Calculated properties

| compound | space group | functional | result |
|---|---|---|---|
| intermetallic Pt$_4$CoNiCu$_8$ | #10 | PET-OMat-S (machine-learned potential) | unit cell volume 182.3 Å³; number of atoms in the cell 14; volume per atom 13.02 Å³ |
| magnesium tantalum carbide MgTa$_3$C$_4$ | #166 | r2SCAN | cell volume V (hexagonal axes, Z = 3) 271.7 Å³ |
| cesium silver zirconium telluride Cs$_2$Ag$_2$ZrTe$_4$ | #21 | r2SCAN+rVV10 | volume of the conventional unit cell 651.6 Å³; number of formula units Z 2; volume per atom 36.20 Å³ |
| Zr$_3$CuPtNiAl$_3$ | #174 | PBEsol | conventional cell volume (Z = 1) 147.6 Å³; volume per atom 16.40 Å³ |
| In$_6$GaB$_2$Al$_3$Sb$_{12}$ | #1 | PBEsol | unit-cell volume 710.5 Å³; number of formula units Z 1; volume per atom 29.61 Å³ |
| intermetallic YAgZn$_2$ | #225 | r2SCAN | unit-cell volume 292.6 Å³; number of atoms in the cell 16 |
| intermetallic Ca$_2$IrPt$_3$ | #166 | HISS | conventional cell volume (hexagonal axes) 328.7 Å³; number of atoms in the cell 18 |
| intermetallic Mn$_3$Pt | #194 | r2SCAN | volume of the conventional unit cell 116.4 Å³; number of atoms in the cell 8 |
| calcium silver germanide Ca$_3$Ag$_2$Ge | #164 | r2SCAN | conventional cell volume 291.5 Å³; number of formula units Z 2 |
| silver barium nitride AgBa$_3$N | #194 | PET-OMat-S (machine-learned potential) | unit cell volume 364.2 Å³; number of formula units Z 2 |
| intermetallic MgSc$_2$Pd$_3$ | #123 | r2SCAN+D3(BJ) | unit cell volume 101.2 Å³; number of atoms in the cell 6; volume per atom 16.86 Å³ |
| Bi$_3$SbS$_6$ | #36 | PBEsol | volume of the unit cell 1018 Å³; number of formula units Z 4 |
| ordered PbTe$_{0.5}$Se$_{0.5}$ | #123 | PBEsol | unit cell volume (4 atoms) 123.7 Å³ |
| SrPbZrTiO$_6$ | #216 | PW91 | unit cell volume (Z = 4) 533.4 Å³ |
| 3C-carborundum | - | PBE+D3(BJ) | unit cell volume (Z = 4) 83.34 Å³ |
| Zr2WCr3 | R-3m | PET-OMat-S (machine-learned potential) | unit-cell volume (hexagonal axes) 288.1 Å³; number of formula units Z 3 |
| GdAlO3 | C2/m | PBE | cell volume V 247.7 Å³; number of atoms in the cell 20 |
| barium vanadium cobalt phosphide BaVCoP$_2$ | #119 | r2SCAN | conventional cell volume 192.8 Å³; number of formula units Z 2 |
| intermetallic Ba$_3$Pd$_2$Pt$_7$ | #166 | r2SCAN | unit-cell volume (hexagonal axes) 728.6 Å³; number of formula units Z 3 |
| cubic perovskite strontium titanium oxide | - | r2SCAN | volume of the conventional unit cell (5 atoms) 59.93 Å³ |
| intermetallic FeMn$_2$Sn | #225 | PET-OMat-S (machine-learned potential) | cell volume (16 atoms) 232.8 Å³ |
| Cs5Sr2Bi2Sb | I4mm | PBE | cell volume V (20 atoms) 1041 Å³ |
| chromium boride Cr$_4$B | #186 | r2SCAN | unit-cell volume (Z = 2) 114.6 Å³ |
| LaZrIr | P4/nmm | r2SCAN+D4 | conventional cell volume 147.8 Å³; number of atoms in the cell 6 |